Compound; Space group; Case; Method; Remark; Result; measured
monoclinic Si; No. 12; +4.5% biaxial strain in the (001) plane, other dimensions held; PBEsol; -; "strain energy Es 46.31 meV atom⁻¹; mean biaxial stress (tension positive) 7.256 GPa"; -
rhombohedral Ti2InN; No. 166; -; MACE-MPA-0 (machine-learned potential); -; mean atomic volume 14.6 Å³/atom; -
monoclinic Mg3Ru5P4; No. 6; -; r2SCAN; -; "Ru 4d PDOS at EF (states/eV/Ru atom) 0.74; P 3p PDOS at EF (states/eV/P atom) 0.23"; -
orthorhombic SrMg4Pd; No. 51; -; r2SCAN; -; "spectral reflectance R(λ) at 450 nm 71 %; spectral reflectance R(λ) at 550 nm 69 %; spectral reflectance R(λ) at 633 nm 66 %; spectral reflectance R(λ) at 650 nm 66 %"; -
FeIBr; P-1; -; r2SCAN+U+rVV10 shifted to the HSE06 gap; -; "direct optical absorption onset E_onset at 1 μm⁻¹ 3.16 eV; calculated blueshift of the absorption onset from the bandgap 0.06 eV; direct optical absorption onset E_onset at 10 μm⁻¹ 3.89 eV; coefficient of direct absorption for 589 nm light 0.00 per μm; photovoltaic efficiency limit of a 0.5 μm film from direct optical transitions 2.7 %"; -
Ru2TiGe; Fm-3m; -; GW (G0W0 from HSE06); -; "calculated min. direct gap 0.77 eV; quasi-particle pole strength at the valence band top 0.78; QP renormalization factor Z_CBM 0.75"; -
monoclinic Rb2AgInBr6; No. 14; -; r2SCAN+rVV10; -; heat of formation -1.32 eV atom⁻¹; -
hexagonal Y3Mg3Pd2Ag; No. 189; -; r2SCAN; -; "Y 4d PDOS at EF (states/eV/Y atom) 1.32; Pd 4d PDOS at EF (states/eV/Pd atom) 0.13; Ag 4d PDOS at EF (states/eV/Ag atom) 0.049"; -
InP(110)/InAs(110), fit 2; -; -; r2SCAN+rVV10; this method missed its lab check; "valence-band offset (film minus the substrate) -0.38 eV; conduction-band offset (film minus the substrate) 0.64 eV"; the interface of InP with InAs: conduction band offset = 0.5 eV (InP's edge is the higher)
orthorhombic GeB3(110) surface; No. 74; top layer B, then 2 B; r2SCAN; -; γ_surf 1.98 J m⁻²; -
monoclinic La6Ge2SbTe3; No. 12; -; r2SCAN+rVV10; -; mean atomic volume 33.2 Å³/atom; -
orthorhombic NaSr3Sb2H; No. 71; -; HSE06; -; "calculated min. direct gap 1.57 eV; bandgap calculated with spin–orbit coupling (SOC) 1.37 eV; calculated min. direct gap (incl. SOC) 1.47 eV"; -
orthorhombic Ti2Zn5Sn; No. 55; Zr incorporated on the Ti sublattice (Zr_Ti), 1 in 8; PBEsol; -; substitution energy -0.29 eV; -
trigonal CaMg2AsBi; No. 156; -; B3PW91; -; calculated smallest direct gap 1.581 eV; -
monoclinic Sr3CoNb2O9; No. 12; -; r2SCAN+U shifted to the HSE06 gap; -; "nc(589 nm) 2.20; real part of the refractive index at 589 nm with the electric field 15° off the b axis 2.22; principal refractive index at 589 nm (15° from a) 2.22"; -
rhombohedral Hf3SbS8; No. 166; -; r2SCAN+rVV10; -; "real part of the relative permittivity at 633 nm 11; Im(ε) at 633 nm 2.8"; -
rhombohedral MgIn12Ga6; No. 148; -; r2SCAN; -; "Vzz at the Mg nucleus 2.39 ×10²¹ V/m²; magnesium electric field gradient (EFG) asymmetry parameter 0.00; Mg NQCC (absolute value) 11.5 MHz; highest zero-field quadrupole resonance frequency of the Mg nuclei 3.45 MHz; Vzz at the Ga nucleus 1.94 ×10²¹ V/m²; gallium electric field gradient (EFG) asymmetry parameter 0.59"; -
B2 PtAl; -; -; PBEsol; -; near-Fermi-level density of states (DOS, window half-width ≈ 0.4 eV) 0.336 states/eV per atom; -
tetragonal MgPd9Te2; No. 123; -; r2SCAN; -; absorptive part ε2 of the interband dielectric function averaged from 800 to 2500 nm 43; -
tetragonal ZrRu2Zn; No. 123; -; r2SCAN; -; g(EF) 0.85 per eV per atom; -
monoclinic Li3Ca2OsO6; No. 12; -; r2SCAN; -; maximum local spin magnetic moment μ_spin within a sphere 1.42 Bohr magnetons; -
monoclinic BaZn2(PO4)2; No. 14; -; r2SCAN; -; "distance between the nearest phosphorus and oxygen atoms 1.53 Å; distance between the nearest zinc and oxygen atoms 1.91 Å; distance between the nearest barium and oxygen atoms 2.71 Å"; -
monoclinic FeCoNi2B4; No. 6; -; LDA; -; near-Fermi-level density of states (DOS, window half-width ≈ 0.2 eV) 0.426 states/eV per atom; -
monoclinic Ga2AlP2As; No. 8; -; PBEsol; doubtful; electron band mass 0.35 m_e; -